| Formula | Symmetry | System | Functional | Result |
|---|---|---|---|---|
| 1T-HfSe2 | - | hole carriers | PBEsol on HSE06 bands + spin-orbit coupling | drift mobility along the a axis at 300 K 110 cm²/(V s); μ_drift (∥ c, 300 K) 40 cm²/(V s) |
| tetragonal GeSi3 | P-4m2 | hole carriers | PBEsol on HSE06 bands + spin-orbit coupling | μ_drift (300 K) 1100 cm²/(V s); weighted mobility μw at 300 K 370 cm²/(V s); diffusion coefficient D at 300 K 28 cm²/s; momentum scattering time (300 K) 240 fs; percentage of resistivity due to acoustic-phonon scattering, rounded to the nearest 5 percent 40; conductivity mass (300 K) 0.37 m_e |
| chalcopyrite AgAlS2 | - | conduction-band electrons | PBEsol on HSE06 bands | μ_drift (300 K) 330 cm²/(V s); weighted mobility μw at 300 K 39 cm²/(V s); diffusion coefficient D at 300 K 8.5 cm²/s; momentum scattering time (300 K) 47 fs; percentage of resistivity due to acoustic-phonon scattering, rounded to the nearest 5 percent 5; conductivity mass (300 K) 0.25 m_e |